Computed values

At the r2SCAN level, Pd6Cu2Sb (C2/m) shows an imaginary dielectric function ε_2 (interband only) at 3 eV of 9.5 and an imaginary dielectric function ε_2 (interband only) at 5 eV of 5.6.
According to r²SCAN shifted to the HSE06 gap, SrPu(BO3)2 (R-3) has a static index of refraction (electronic only) of 1.80, a clamped-ion dielectric permittivity ε(∞) of 3.23, a refractive index at a wavelength of 589 nm of 1.83, a zero-frequency electronic birefringence Δn(0) of 0.072, a birefringence value (Δn) at λ = 589 nm of 0.085 and a V_d of 28.
At the r2SCAN level, Na2CoTe2F (P-3m1) shows a g(E_F) of 0.15 per eV per atom.
At the r2SCAN level, Mg2Cu2In (P4/mbm) shows an imaginary dielectric function ε_2 (interband only) at 0.5 eV of 109, an imaginary dielectric function ε_2 (interband only) at 0.75 eV of 69, an imaginary dielectric function ε_2 (interband only) at 1 eV of 52, an imaginary dielectric function ε_2 (interband only) at 1.25 eV of 62, an imaginary dielectric function ε_2 (interband only) at 1.5 eV of 42 and an imaginary dielectric function ε_2 (interband only) at 2 eV of 16.
According to PBEsol, Ni4Cu3 (R3) has a second-order elastic constant C13 of 121.8 GPa, a second-order elastic constant C33 of 362.9 GPa, a second-order elastic constant C44 of 72.83 GPa, a largest atomic spin magnetic moment of 0.364 μ_B, a ν (Hill average) of 0.321 and a v_L (polycrystal) of 5.776 km/s.
According to r2SCAN, ScHfIrZn (F-43m) has a plasma frequency ω_p of 3.06 eV, an rms Fermi velocity ⟨v_F²⟩^(1/2) of 4.04 ×10⁵ m/s and a ρ_0λ product of 23.3 ×10⁻¹⁶ Ω m².
At the r²SCAN+DMFT at 600 K with a fixed double counting level, W2MnB2 (P4/mbm) (double counting: fixed, kelvin: 600, wavelength: 633) shows a band gap in the paramagnetic state (DMFT optics) of 0.0 eV and a reflectance at a wavelength of 633 nm from dynamical mean-field theory of 57 %.
According to r2SCAN, Ca2AgZn7 (P-4m2) has a (ρλ)_max (worst transport axis) of 14.2 ×10⁻¹⁶ Ω m².
According to r²SCAN shifted to the HSE06 gap, Sr2CdZrS5 (Cmc2_1) has a calculated absorption threshold measured from the band-gap energy of 0.32 eV, a direct optical absorption onset E_onset at 10 μm⁻¹ of 3.32 eV, a direct contribution to the absorption coefficient at 589 nm of 0.63 per μm and a maximum theoretical PV efficiency for a 0.5-micrometer-thick absorber (direct absorption only) of 16.2 %.
According to r2SCAN, PtAuAg10 (Cm) (uniaxially strained by -0.8% along [010]) has an a-axis lattice constant of 5.760 Å, a b of 9.418 Å, a unit cell dimension c of 7.686 Å, a mass per unit volume of 11.93 g/cm³, an average distance from each atom to its closest neighbor of 2.869 Å and a minimum first-shell distance around Au of 2.878 Å.
At the r2SCAN level, La2AgAl3 (Fmmm) shows a CIELAB lightness L* of 77, a colour parameter a* of -2, a b* coordinate in CIELAB colour space of 2 and a chroma (C*_ab) of 2.
At the SevenNet-0 (machine-learned potential) level, Ru2NiAl3 (P-3m1) ((0001) biaxial strain, ε = +3%) shows a lowest optical phonon frequency at Γ (imaginary shown as negative) of 53.83 cm-1.
According to r2SCAN, PdPtS2 (Pmmm) (at 600 K) has a median heat-carrier MFP of 64 nm, a median phonon group velocity (heat-carrying modes) of 2.7 km/s and a median relaxation time of heat-carrying phonons of 23 ps.
According to PBEsol, NaAgTe (Cmme) has a calculated VBM–CBM gap of 1.74 eV.
According to r²SCAN+rVV10 shifted to the HSE06 gap, In2GaPuI6 (R3) has a static index of refraction (electronic only) of 2.23, a clamped-ion dielectric permittivity ε(∞) of 4.98, a refractive index at a wavelength of 589 nm of 2.46, a zero-frequency electronic birefringence Δn(0) of 0.068, a birefringence value (Δn) at λ = 589 nm of 0.125 and a direct optical absorption onset E_onset at 1 μm⁻¹ of 2.11 eV.
At the HSE06 level, a cobalt-on-aluminum substitution (Co_Al) in glassy AlN (remark: this method missed its lab check in oxides; a learned potential made the glass; only 3 of 6 sites gave a value; often inside a band) shows a standard deviation of the site distribution of vertical levels for the -1 to -2 transition, referenced to the valence band top of 0.46 eV.
At the a dielectric-dependent hybrid+SOC level, La0.5Y0.5ScO3/Na0.5Ag0.5NbO3 grown on Na0.5Ag0.5NbO3(001) shows a valence band offset (La0.5Y0.5ScO3 relative to Na0.5Ag0.5NbO3) of -0.610 eV, a calculated band gap of La0.5Y0.5ScO3 of 6.368 eV and a calculated band gap of Na0.5Ag0.5NbO3 of 2.486 eV.
According to HSE06, GePo3O8 (Ia-3) has a calculated min. direct gap of 4.84 eV, a calculated E_g (with SOC) of 4.02 eV, a mass per unit volume of 8.81 g/cm³ and a ΔE vs. competing phases of 47 meV atom⁻¹.
According to r2SCAN, YCu5O4 (P2/c) has a calculated VBM–CBM gap of 1.12 eV.
At the HSE06 level, BiZnF5 (P2_1/c) shows a calculated VBM–CBM gap of 5.94 eV.
At the PET-OMat, harmonic, on a structure that the potential relaxed and DFT didn't level, Be (P63/mmc) (remark: without LO-TO splitting) shows an ω_max(Γ) of 726 cm-1.
At the r2SCAN level, MgNiAu2 (I-4m2) shows a calculated E_g (with SOC) of 0.00 eV.
According to r²SCAN+rVV10 with HSE06 band edges, a P-3m1 MgBr2(0001)/Fd-3m Ge(100) stack, fit 2 has a valence band offset (MgBr2 relative to Ge) of -3.77 eV and a conduction band offset (MgBr2 relative to Ge) of 1.02 eV.
According to r2SCAN, Sr3Sc2(SeO3)6 (R-3c) has an energy above the convex hull of 0.0 meV atom⁻¹, an atomization energy per atom of 4.77 eV per atom and a mass per unit volume of 4.00 g/cm³.